Q: What does DFT (r2SCAN) give for Ba2AgInO4 [P4/mmm]?
A: The distance to the next valence band is 0.33 eV.

Task: estimate the r2SCAN+rVV10 result for NaAg2SbCl6 [R3].
Answer: distance to the next valence band 0.00 eV